Simulation summary

crystal	space group	case	method	remark	total energy per atom referenced to zero strain [meV atom⁻¹]	mean biaxial stress (tension positive) [GPa]
hexagonal LaNiAl	P-62m	under biaxial strain of +2.4% in the (0001) plane	PET-OMAD-S (machine-learned potential)	-	4.054	0.493
tetragonal AlB4N5	I-4	under biaxial strain of +3% in the (001) plane	TM	-	22.82	17.88
cubic MnGa4	Im-3m	+2% biaxial strain in (110), no Poisson relaxation	PBEsol	not the ground state	9.925	4.537
orthorhombic Ru2Ni3Al3Si2	Amm2	under biaxial strain of +1% in the (001) plane	PET-MAD-S 1.6 (machine-learned potential)	-	2.714	3.472